Within r²SCAN, Zn₂Ba₂Si₃ (space group Cmcm, orthorhombic) is found to have a resistivity × MFP, worst axis of 92.3 ×10⁻¹⁶ Ω m². AuPd₂La (space group P4/mmm, tetragonal) was studied in r²SCAN, where its resistivity × MFP, worst axis equals 25.7 ×10⁻¹⁶ Ω m². Within r²SCAN, RuMgO₄ (space group P2₁/c, monoclinic) is found to have a resistivity × MFP, worst axis of 236 ×10⁻¹⁶ Ω m². Ti₄C₃As (space group P6₃/mmc, hexagonal) was studied in r²SCAN, where its resistivity × MFP, worst axis equals 17.3 ×10⁻¹⁶ Ω m². ZrTiCuAu (space group P4mm) was studied in r²SCAN, where its resistivity × MFP, worst axis equals 16.7 ×10⁻¹⁶ Ω m². InAu₃Pd₇ (space group P1, triclinic) was studied in r²SCAN, where its resistivity × MFP, worst axis equals 16.2 ×10⁻¹⁶ Ω m². SnPt₆Y₂ (space group C2/m, monoclinic) was studied in r²SCAN, where its resistivity × MFP, worst axis equals 25.1 ×10⁻¹⁶ Ω m². Within r²SCAN, NbO₂ (space group I4₁/amd, tetragonal) is found to have a resistivity × MFP, worst axis of 74.2 ×10⁻¹⁶ Ω m². RuGd₃ (space group Pnma, orthorhombic) was studied in r²SCAN, where its resistivity × MFP, worst axis equals 31.3 ×10⁻¹⁶ Ω m² and its spin polarization of the current equals -6 %. TaZrSi₂As₂ (space group P4mm, tetragonal) was studied in r²SCAN, where its resistivity × MFP, worst axis equals 67.9 ×10⁻¹⁶ Ω m². Within r²SCAN, SnAu₅Mg₆ (space group Immm, orthorhombic) is found to have a resistivity × MFP, worst axis of 13.9 ×10⁻¹⁶ Ω m². Ga₃NiCa (space group Cmcm, orthorhombic) was studied in r²SCAN, where its resistivity × MFP, worst axis equals 21.0 ×10⁻¹⁶ Ω m². SnZn₅Ag₆ (space group P2/m, monoclinic) was studied in r²SCAN, where its resistivity × MFP, worst axis equals 12.2 ×10⁻¹⁶ Ω m². Within r²SCAN, AlCeSi₂ (space group P-3m1, trigonal) is found to have a resistivity × MFP, worst axis of 105 ×10⁻¹⁶ Ω m². Within r²SCAN, Co2N (space group Pnnm) is found to have a resistivity × MFP, worst axis of 117 ×10⁻¹⁶ Ω m². NbPdAl (space group Cmcm) was studied in r²SCAN, where its resistivity × MFP, worst axis equals 17.2 ×10⁻¹⁶ Ω m². ordered Ba₀.₅Sr₀.₅Pt (space group Amm2, orthorhombic) was studied in r²SCAN, where its resistivity × MFP, worst axis equals 325 ×10⁻¹⁶ Ω m². Within r²SCAN, AlPt₂SrSi (space group P4/nmm, tetragonal) is found to have a resistivity × MFP, worst axis of 20.3 ×10⁻¹⁶ Ω m². RhCr (space group Pmma, orthorhombic) was studied in r²SCAN, where its resistivity × MFP, worst axis equals 14.6 ×10⁻¹⁶ Ω m². Within r²SCAN, AuNiNb₂ (space group P4/mmm, tetragonal) is found to have a resistivity × MFP, worst axis of 14.4 ×10⁻¹⁶ Ω m². AlZn₁₁Sr (space group C2/m, monoclinic) was studied in r²SCAN, where its resistivity × MFP, worst axis equals 21.5 ×10⁻¹⁶ Ω m². Within r²SCAN, FeCrV₆ (space group Cmmm, orthorhombic) is found to have a resistivity × MFP, worst axis of 13.3 ×10⁻¹⁶ Ω m². FeNbB₃ (space group Cmcm, orthorhombic) was studied in r²SCAN, where its resistivity × MFP, worst axis equals 23.0 ×10⁻¹⁶ Ω m². Within r²SCAN, Ga₅Ir₄Ni (space group P4/mmm, tetragonal) is found to have a resistivity × MFP, worst axis of 20.4 ×10⁻¹⁶ Ω m². Pt₃Pd₄V₂ (space group C2/m, monoclinic) was studied in r²SCAN, where its resistivity × MFP, worst axis equals 28.1 ×10⁻¹⁶ Ω m². Within r²SCAN, Al₄Au₃La₂Si (space group P-4m2, tetragonal) is found to have a resistivity × MFP, worst axis of 34.0 ×10⁻¹⁶ Ω m². Within r²SCAN, Pd₂RhCa₈ (space group Cm, monoclinic) is found to have a resistivity × MFP, worst axis of 39.9 ×10⁻¹⁶ Ω m². Cu₆BaAs₄ (space group I4/mmm, tetragonal) was studied in r²SCAN, where its resistivity × MFP, worst axis equals 38.6 ×10⁻¹⁶ Ω m². Within r²SCAN, Al₃ZnTi₅ (space group P6₃/mcm, hexagonal) is found to have a resistivity × MFP, worst axis of 42.6 ×10⁻¹⁶ Ω m². Within r²SCAN, Hf₄C₂S (space group R-3m, rhombohedral) is found to have a resistivity × MFP, worst axis of 152 ×10⁻¹⁶ Ω m² and a spin polarization of the current of 25 %. Within r²SCAN, GaCr₂W (space group P4/mmm, tetragonal) is found to have a resistivity × MFP, worst axis of 52.8 ×10⁻¹⁶ Ω m² and a spin polarization of the current of -4 %. Within r²SCAN, Pt₃NiLa₂As₄ (space group P-4m2, tetragonal) is found to have a resistivity × MFP, worst axis of 64.4 ×10⁻¹⁶ Ω m².